Simulation summary

When B2NP in Pmma is calculated with PET-MAD-S 1.6+D3(BJ) (machine-learned potential), the frequency of the lowest Γ-point optical mode (negative values denote imaginary frequencies) is 53.44 1/cm.